According to r2SCAN+rVV10, CuSbAs₂ (I4̄2d, no. 122) has a Cu phonon band center of 149 1/cm, a Sb phonon band center of 130 1/cm and an As phonon band center of 162 1/cm.

According to the Boltzmann equation for a metal (on r2SCAN's electron-phonon coupling, with PBEsol's spin-orbit correction), Mg2HfN2 (R-3m) (spin-orbit: if heavy) has a phonon-limited electrical resistivity at 300 K of 13.34 μΩ-cm, a phonon-limited resistivity at 300 K along the most conductive direction (r2SCAN, with any spin-orbit correction) of 9.77 μΩ-cm, a maximum-to-minimum directional resistivity ratio from r2SCAN with any spin-orbit coupling correction of 5.07, an electron mean free path λ at 300 K (r2SCAN, with any SOC correction) of 27.1 nm, a r2SCAN Drude scattering time τ of electrons at 300 K, including any SOC correction of 32.5 fs and an electrical resistivity of a square nanowire 8 nm wide at 300 K (r2SCAN, with any SOC correction) of 28.5 μΩ-cm.

According to DFT-HSE06, Sc5Ir6Al (Immm) has a theoretical band gap Eg of 0.0 eV.

At the DFT-HSE06 level, KBr₂ (C2/m, no. 12) ((100)-plane biaxial strain: +3%) shows a min. optical phonon freq. at Γ (imag. as negative) of 26.83 1/cm.

According to DFT-r2SCAN, Y₈Ge₃PSe₄ (R3̄m, no. 166) (remark: metallic, and in good metals electrons carry most of the heat) has a B/G of 1.45, a longitudinal sound velocity of 5.18 km/s, a transverse sound velocity of 3.10 km/s, a Debye velocity of 3.43 km/s, a ΘD of 351 K and a κ_min of 0.75 W/m-K.

At the DFT-r2SCAN level, Y2NiPd (Pmn21) shows a formation energy per atom of -0.6 eV/atom.

According to DFT-r2SCAN, Ni₃Rh₄Ge (I4/mmm, no. 139) has a modulus of elasticity in shear of 81.6 GPa, a Young's modulus of 218 GPa, a Poisson ratio of 0.34, a mass density of 10.7 g/cm³, a bulk modulus −V(∂P/∂V) of 222 GPa and an AU of 1.4.

At the DFT-r2SCAN level, Zr2MnZn (P4/mmm) shows a 4d orbital population per Zr atom (occupied states) of 3.3, a centre of gravity of the occupied Zr 4d states with respect to the Fermi energy of -1.85 eV, a 3d orbital population per Mn atom (occupied states) of 5.6, a centre of gravity of the occupied Mn 3d states with respect to the Fermi energy of -2.62 eV, a 3d orbital population per Zn atom (occupied states) of 9.9 and a centre of gravity of the occupied Zn 3d states with respect to the Fermi energy of -7.30 eV.

At the PET-OMAD-S (machine-learned potential) level, Ba₄SbBiO (I4mm, no. 107) shows a cell volume per atom of 36 Å³/atom.

According to r2SCAN with HSE06 band edges, N on O's site in CaTe2O5 (P21/c) (site 4e at 0.2 0.52 0.85) has a number of unpaired electrons in the +3 charge state of 0.00, a number of unpaired electrons in the +2 charge state of 1, a number of unpaired electrons in the +1 charge state of 0.00, a number of unpaired electrons in the 0 charge state of 1 and a number of unpaired electrons in the -1 charge state of 0.00.

At the DFT-r2SCAN level, Hg₂AuPO₄ (Pbam, no. 55) shows an electronic dielectric constant used for the polaron calculation of 5.24.

According to rev-vdW-DF2, Ta₂NbWSe₈ (Pmm2, no. 25) ((010)-plane biaxial strain: +4.5%) has a DOS within ~0.4 eV of EF of 0.628 states/eV per atom, a strain energy per atom of 49.28 meV per atom and an average in-plane stress (σxx + σyy)/2 (tensile > 0) of 7.674 GPa.

According to r2SCAN + SOC, electron carriers in ZnSc₂Se₄ spinel (remark: The undoped crystal's own electrons and holes change the coefficient by 10 μV/K or more up to 10¹⁸ per cm³ at 600 K and up to 10¹⁹ at 900 K, and the second set's often at heavier doping and lower temperature too. Those values hang on the gap, and on giving electrons and holes the same relaxation time. r2SCAN usually makes a gap too narrow. HSE06 gives these bands a gap of 0.85 eV) has a thermopower at 600 K for a doping level of 1e+18 cm⁻³ of -293 μV/K, a thermopower at 600 K for a doping level of 1e+19 cm⁻³ of -218 μV/K and a thermopower at 600 K for a doping level of 1e+20 cm⁻³ of -81 μV/K.

According to r2SCAN+rVV10, ZrSi₂(010) on Gd₂Ti₂O₇(100) (remark: this method failed a lab check: work of separation) has an ideal work of separation of 1.67 J m-2.

According to DFT-r2SCAN, Y3Ni4Si4 (Immm) has a formation energy per atom of -0.8 eV/atom.

At the r2SCAN shifted to the HSE06 gap level, magnesium sulphide (R3m, no. 160) shows a refractive index in the long-wavelength limit of 1.97, a high-frequency dielectric constant of 3.87, a n(589 nm) of 2.02, a Δn(λ → ∞) of 0.011, a Δn at 589 nm of 0.013 and an Abbe number Vd of 25. Measurements on MgS (Fm-3m) find a refractive index of 2.271 (at 589 nm, 298 K). Measurements on MgS (rock-salt, Fm-3m) find an electronic permittivity of 5.11.